First-principles data

PET-OMat-S (machine-learned potential) predicts that Pd in Fm-3m has a volume of the conventional unit cell of 61.31 Å³ and a number of atoms in the cell of 4.
PET-OMat-S (machine-learned potential) gives 15R-silicon carbide in R3m, No. 160 a volume of the conventional unit cell (hexagonal axes, 30 atoms) of 314.7 Å³.
DFT-r2SCAN gives Al<sub>2</sub>CoMn in I4/mmm, No. 139 a cell volume of 100.2 Å³ and a number of formula units Z of 2.
DFT-r2SCAN predicts that half-Heusler SnAuMg has a volume of the unit cell of 267.0 Å³ and a number of atoms in the cell of 12.
DFT-r2SCAN gives Ga<sub>4</sub>IrRh<sub>3</sub>La<sub>2</sub> in P-4m2, No. 115 a unit cell volume (10 atoms) of 188.5 Å³.
SevenNet-l3i5 (machine-learned potential) gives CuSeO4 in Cmcm a cell volume (24 atoms) of 304.2 Å³.
DFT-r2SCAN gives MoSc<sub>2</sub>O<sub>6</sub> in P4<sub>2</sub>/mnm, No. 136 a cell volume (18 atoms) of 210.2 Å³.
WC gives Zn<sub>2</sub>KRbP<sub>2</sub> in P-3m1, No. 164 a unit cell volume of 147.8 Å³ and a number of formula units Z of 1.
DFT-r2SCAN gives Be<sub>2</sub>SeTe in I-42d, No. 122 a cell volume of 317.7 Å³ and a number of formula units Z of 4.
DFT (LDA) gives Ca<sub>2</sub>SeH<sub>2</sub> in P-3m1, No. 164 a unit cell volume of 87.01 Å³ and a number of formula units Z of 1.
DFT (LDA) gives Nb<sub>2</sub>TaCN<sub>2</sub> in Immm, No. 71 a cell volume (Z = 2) of 126.4 Å³ and a volume per atom of 10.53 Å³.
DFT-PBEsol predicts that MoWZrTa in P4mm, No. 99 has a volume of the unit cell of 68.92 Å³, a number of atoms in the cell of 4 and a volume per atom of 17.23 Å³.
DFT-r2SCAN gives barium hexafluorotitanate in Fm-3m, No. 225 a unit cell volume of 713.6 Å³ and a number of formula units Z of 4.
MACE-MPA-0 (machine-learned potential) gives Li<sub>4</sub>CS<sub>6</sub>O in P31m, No. 157 a volume of the unit cell of 201.0 Å³ and a number of atoms in the cell of 12.
PET-OMat-S (machine-learned potential) predicts that SnSi<sub>7</sub> in Pmm2, No. 25 has a cell volume V of 176.0 Å³, a number of formula units Z of 1 and a volume per atom of 22.00 Å³.
DFT-PBEsol predicts that SnCuPdSc in F-43m, No. 216 has a volume of the unit cell (16 atoms) of 264.6 Å³ and a volume per atom of 16.54 Å³.
PET-MAD-S 1.6 (machine-learned potential) predicts that Pb<sub>4</sub>Mg<sub>3</sub>S<sub>7</sub> in R-3m, No. 166 has a conventional cell volume (hexagonal axes, 42 atoms) of 951.9 Å³ and a volume per atom of 22.66 Å³.
PET-OMAD-S (machine-learned potential) predicts that AgIrCa in Imma, No. 74 has a volume of the conventional unit cell of 225.6 Å³, a number of formula units Z of 4 and a volume per atom of 18.80 Å³.
DFT-PBEsol predicts that InSb-IV in Cmcm has a unit-cell volume (24 atoms) of 653.8 Å³.
DFT-r2SCAN predicts that Pt<sub>9</sub>Si in Cmcm, No. 63 has a cell volume (40 atoms) of 616.0 Å³.
SCAN+rVV10 predicts that Ca<sub>2</sub>SiF<sub>8</sub> in C2/m, No. 12 has a volume of the unit cell of 265.7 Å³, a number of atoms in the cell of 22 and a volume per atom of 12.08 Å³.
r²SCAN+U gives Bi2MnFeO6 in P1 a volume of the conventional unit cell (Z = 1) of 125.9 Å³.
MACE-MPA-0 (machine-learned potential) gives C49-titanium disilicide a unit cell volume of 171.7 Å³ and a number of atoms in the cell of 12.
DFT-r2SCAN gives CuEu<sub>2</sub>LiSb<sub>2</sub> in Pmmn, No. 59 a unit-cell volume of 305.4 Å³ and a number of formula units Z of 2.